Computed values

At the r²SCAN with spin–orbit coupling level, half-Heusler InLiGe in F-43m (remark: The undoped crystal's own electrons and holes change the coefficient by 10 μV/K or more up to 10¹⁸ per cm³ at 300 K, up to 10¹⁹ at 600 K and up to 10²⁰ at 900 K, and the second set's often at heavier doping and lower temperature too. Those values, of which some even have their sign reversed, hang on the gap, and on giving electrons and holes the same relaxation time. r2SCAN can close a real gap) shows a thermoelectric power of the undoped crystal at 300 K with density-of-states scattering of -59 uV/K, a thermoelectric power of the undoped crystal at 600 K with density-of-states scattering of -58 uV/K and a thermoelectric power of the undoped crystal at 900 K with density-of-states scattering of -51 uV/K.